Calculated properties

r2SCAN run on Pt5Ta4Zn [P4/mmm] finished: plasma energy ħω_p = 5.47 eV, root mean square (RMS) electron velocity on the Fermi surface = 6.97 ×10⁵ m/s, bulk resistivity × electron mean free path = 12.2 ×10⁻¹⁶ Ω m², minimum unscreened plasma frequency = 4.04 eV, maximum plasma frequency = 6.06 eV, product of resistivity and electron mean free path along the most favourable axis = 9.94 ×10⁻¹⁶ Ω m²
PBEsol+DMFT run on Mn3Pt [Pm-3m] finished: largest paramagnetic-state d-shell local moment at long times = 1.391 μB, instantaneous d-shell moment (maximum over sites) = 2.463 μB
r2SCAN run on lithium nickel oxide [C2/m] (remark: the magnetic order is undecided) finished: maximum local magnetic moment = 0.84 μB, μ_0M = 0.35 T, absolute value of the spin polarization at E_F = 100 %, energy gain of the FM state over the most stable alternative spin configuration = 1 meV per magnetic atom
r2SCAN run on aravaipaite (Pb3AlF9·H2O) [P-1] finished: O a-axis RMS displacement at 298 K = 0.122 Å, u_rms(O) along b at 298 K = 0.135 Å, r.m.s. amplitude of thermal vibration of O along the c-axis at T = 298 K = 0.134 Å, H a-axis RMS displacement at 298 K = 0.162 Å, u_rms(H) along b at 298 K = 0.182 Å, r.m.s. amplitude of thermal vibration of H along the c-axis at T = 298 K = 0.192 Å
r2SCAN+rVV10 run on TaNbCTe2 [P3m1] finished: shortest Ta–C distance = 2.24 Å, shortest Nb–C distance = 2.28 Å, shortest Nb–Te distance = 2.82 Å, shortest Ta–Te distance = 2.82 Å
PBEsol+DMFT run on AsBMnO [Pmc2_1], at 12 GPa finished: largest paramagnetic-state d-shell local moment at long times = 3.479 μB, instantaneous d-shell moment (maximum over sites) = 3.648 μB
PET-OMAD-S (machine-learned potential) run on zinc-blende AlP [F-43m], +3% biaxial strain in the (111) plane finished: atomic volume = 21.4 Å³ per atom
r2SCAN run on Cu3SiY2 [R-3m] finished: resistivity ρ at 300 K = 40.2 μΩ·cm
r2SCAN run on C2PSbTi4 [P-6m2] finished: elastic stiffness constant C11 = 266 GPa, elastic stiffness constant C12 = 128 GPa, elastic stiffness constant C13 = 99.4 GPa, elastic stiffness constant C33 = 313 GPa, elastic stiffness constant C44 = 122 GPa
r2SCAN run on spinel cobalt rhodite finished: bulk modulus B_0 = 203 GPa
r2SCAN run on ErO7P2Rb [P2_1/c] finished: elastic stiffness constant C44 = 17.3 GPa, elastic stiffness constant C55 = 18.5 GPa, elastic stiffness constant C66 = 53.1 GPa, elastic stiffness constant C15 = 7.8 GPa, elastic stiffness constant C25 = 6.2 GPa, elastic stiffness constant C35 = -4.5 GPa
HSE06 run on Ba2GaInO5 [Imma] finished: calculated smallest direct gap = 2.91 eV
r2SCAN+rVV10 run on As2Pb2Ra [R-3m] finished: atomic volume = 32.7 Å³ per atom
r2SCAN+U run on I6In2TlU [R3] finished: μ_0M = 0.072 T
HSE06 run on Sr2Zr3O8 [C2/m], Ni on Zr's site, site 4h at 0 0.26 0.5 finished: ε(1−/2−) − E_v = 2.06 eV, E_c − ε(1−/2−) = 3.45 eV, ε(2−/3−) − E_v = 5.21 eV, E_c − ε(2−/3−) = 0.29 eV
r2SCAN+rVV10 run on B2EuH14N2 [Pbcn] finished: hull distance = 0.0 meV/atom, cohesive energy E_c = 3.44 eV/atom, volumetric mass density = 2.15 g cm⁻³
r2SCAN run on CuLaPdSb2 [P4/nmm] finished: plasma energy ħω_p = 4.05 eV, root mean square (RMS) electron velocity on the Fermi surface = 5.44 ×10⁵ m/s, bulk resistivity × electron mean free path = 18.8 ×10⁻¹⁶ Ω m², minimum unscreened plasma frequency = 2.95 eV, maximum plasma frequency = 4.51 eV, product of resistivity and electron mean free path along the most favourable axis = 15.9 ×10⁻¹⁶ Ω m²
PBEsol run on PtNiGe2Si2 [R-3m], -1.2% uniaxial strain along [0001] finished: min. optical phonon freq. at Γ (imag. as negative) = 58.21 cm-1
r2SCAN run on RhZn5Zr6 [Immm] finished: elastic stiffness constant C44 = 53.7 GPa, elastic stiffness constant C55 = 23.3 GPa, elastic stiffness constant C66 = 55.1 GPa
r2SCAN run on Ca3Ta3MoN8 [R-3m] finished: DOS(E_F) = 0.24 per eV per atom
r2SCAN run on CaMg2Sn2Sr [P3m1] finished: formation enthalpy = -0.61 eV/atom
r2SCAN run on Ni5Zn2Sb [I4/mmm] finished: interband part of Im ε(ω) at a photon energy of 3 eV = 8.3, interband part of Im ε(ω) at a photon energy of 5 eV = 10
r2SCAN+rVV10 run on K3Bi3HfSe8 [R-3m], at 300 K finished: lattice thermal conductivity along the a axis = 1.6 W m⁻¹ K⁻¹, κ_L along b = 1.6 W m⁻¹ K⁻¹, c-axis lattice thermal conductivity = 0.91 W m⁻¹ K⁻¹
r2SCAN run on Mg7Sn [P-6m2] finished: plasma energy ħω_p = 5.78 eV, root mean square (RMS) electron velocity on the Fermi surface = 8.46 ×10⁵ m/s, bulk resistivity × electron mean free path = 13.2 ×10⁻¹⁶ Ω m², minimum unscreened plasma frequency = 5.66 eV, maximum plasma frequency = 6.01 eV, product of resistivity and electron mean free path along the most favourable axis = 12.4 ×10⁻¹⁶ Ω m²